According to DFT-HSE06, LaN (F-43m) has a unit cell volume of 174.9 Å³ and a number of formula units Z of 4. According to r2SCAN+rVV10, orthorhombic AgBi₂SnSe₅ (Cmc2₁) has a cell volume V (36 atoms) of 973.1 Å³. According to DFT-PBE, cubic perovskite YAlO₃ (Pm-3m) has a cell volume V of 51.03 Å³, a number of atoms in the cell of 5 and a volume per atom of 10.21 Å³. At the DFT (LDA) level, cubic Rb₂ZrBr₆ (Fm-3m) shows a volume of the unit cell (36 atoms) of 1061 Å³ and a volume per atom of 29.47 Å³.